First-principles data

We ran PBE+D3(BJ) on SrH$_{4}$O$_{3}$ [Pmc2$_{1}$] and found that its unit-cell volume is 149.3 Å³ and its number of atoms in the cell is 16.
When SiTi [Fm-3m] is calculated with revPBE, the unit-cell volume (Z = 4) is 134.8 Å³.
When Zr$_{3}$N [P-31c] is calculated with MACE-MPA-0 (machine-learned potential), the unit-cell volume is 292.5 Å³, the number of formula units Z is 4 and the volume per atom is 18.28 Å³.
When RhCo$_{2}$Ni$_{8}$ [C2/m] is calculated with PBEsol, the unit-cell volume is 235.8 Å³ and the number of atoms in the cell is 22.
We ran PBE on Fe2Pt2Co3 [I4/mmm] and found that its unit-cell volume (14 atoms) is 178.3 Å³.
We ran r2SCAN on Sc$_{2}$HfTe$_{4}$ [Cmmm] and found that its unit-cell volume is 393.4 Å³, its number of formula units Z is 2 and its volume per atom is 28.10 Å³.
When HfNbMn$_{3}$Ge$_{4}$ [Fmm2] is calculated with MACE-MPA-0 (machine-learned potential), the unit-cell volume is 540.6 Å³ and the number of atoms in the cell is 36.
We ran r2SCAN on La$_{11}$In$_{6}$Ge$_{4}$ [I4/mmm] and found that its unit-cell volume (84 atoms) is 2546 Å³.
We ran MACE-MPA-0 (machine-learned potential) on KLaSn$_{2}$O$_{6}$ [P4/mmm] and found that its unit-cell volume (Z = 1) is 138.1 Å³.
We ran PET-MAD-S 1.6 (machine-learned potential) on tetragonal SiS$_{2}$ and found that its unit-cell volume is 268.3 Å³, its number of atoms in the cell is 12 and its volume per atom is 22.36 Å³.
When AuSnSb [F-43m] is calculated with vdW-DF-cx, the unit-cell volume (12 atoms) is 317.4 Å³ and the volume per atom is 26.45 Å³.
When NaLiNb$_{2}$Se$_{4}$ [P-3m1] is calculated with PET-MAD-S 1.6 (machine-learned potential), the unit-cell volume is 154.5 Å³ and the number of atoms in the cell is 8.
When CaLaF$_{5}$ [I-4m2] is calculated with r2SCAN, the unit-cell volume (28 atoms) is 363.2 Å³.
When Sb$_{2}$S$_{3}$ [C2/m] is calculated with PBE+D3(BJ), the unit-cell volume (Z = 4) is 476.5 Å³.
We ran r2SCAN+D3(BJ) on La2Sc4Bi2S [Cm] and found that its unit-cell volume (18 atoms) is 478.1 Å³ and its volume per atom is 26.56 Å³.
When Sr$_{2}$SI$_{2}$ [P-3m1] is calculated with vdW-DF2, the unit-cell volume is 199.1 Å³ and the number of formula units Z is 1.
When CsNb(PO4)2 [C2/m] is calculated with PBE, the unit-cell volume is 429.4 Å³, the number of atoms in the cell is 24 and the volume per atom is 17.89 Å³.
We ran PBE on Lu$_{2}$NiCd [Fm-3m] and found that its unit-cell volume is 342.4 Å³ and its number of formula units Z is 4.
When FeCr$_{2}$Te$_{4}$ [C2/m] is calculated with r2SCAN+rVV10, the unit-cell volume is 334.0 Å³ and the number of atoms in the cell is 14.
We ran r2SCAN on Cr7N [P4/nmm] and found that its unit-cell volume is 957.6 Å³ and its number of formula units Z is 10.
We ran EAM (force field) on Pt3Au7 [Amm2] and found that its unit-cell volume is 327.4 Å³ and its number of formula units Z is 2.
We ran r2SCANh on monoclinic SrNb$_{2}$O$_{6}$ and found that its unit-cell volume (Z = 4) is 474.5 Å³ and its volume per atom is 13.18 Å³.
When Be [P63/mmc] is calculated with PW91, the unit-cell volume (2 atoms) is 15.81 Å³.
We ran r2SCAN on TiVB$_{4}$ [R-3m] and found that its unit-cell volume (hexagonal axes) is 303.1 Å³, its number of formula units Z is 6 and its volume per atom is 8.420 Å³.
When MgHg$_{6}$Se$_{5}$Te$_{2}$ [R3m] is calculated with r2SCAN, the unit-cell volume (hexagonal axes, Z = 3) is 1296 Å³ and the volume per atom is 30.86 Å³.
When Cr$_{2}$SnTe$_{5}$ [P6$_{3}$/mmc] is calculated with r2SCAN+rVV10, the unit-cell volume (Z = 2) is 435.8 Å³ and the volume per atom is 27.24 Å³.
When Ba [Im-3m] is calculated with vdW-DF-cx, the unit-cell volume (2 atoms) is 115.6 Å³ and the volume per atom is 57.80 Å³.
We ran r2SCAN+rVV10 on C$_{11}$H$_{14}$N$_{4}$O$_{7}$ [P-1] and found that its unit-cell volume (Z = 2) is 627.8 Å³ and its volume per atom is 8.720 Å³.
We ran r2SCAN on ScFe$_{2}$Co$_{4}$Pt$_{9}$ [P4/mmm] and found that its unit-cell volume (Z = 1) is 226.4 Å³.
When Sr$_{2}$Hf$_{2}$Pb$_{2}$Bi [Cc] is calculated with PBE, the unit-cell volume (28 atoms) is 861.5 Å³.
When ScIrSn [F-43m] is calculated with PBEsol, the unit-cell volume (12 atoms) is 250.5 Å³.
We ran MACE-MPA-0 (machine-learned potential) on LuSc$_{3}$S$_{4}$ [Pm-3m] and found that its unit-cell volume is 145.8 Å³, its number of formula units Z is 1 and its volume per atom is 18.22 Å³.